At the PBEsol level, Y2O3 [P-3m1] (on the lattice of La2O3) shows a m_e* of 0.37 mₑ.

According to PBEsol, NaCl-type KH has a m_e* of 0.50 mₑ.

According to r²SCAN, hexagonal RaBaSn₂O₆ [P6̄m2] has a m_e* of 0.27 mₑ.

At the PBEsol level, rhombohedral NaAsCO [R3m] shows a m_e* of 0.63 mₑ.